Calculated properties

| formula | space group | case | method | wavenumber of the lowest-lying optical phonon at the Brillouin zone centre (negative if imaginary) [1/cm] |
|---|---|---|---|---|
| YLaInSn | F-43m | same cell size and shape as CaLaInSn | BEEF-vdW | 95.37 |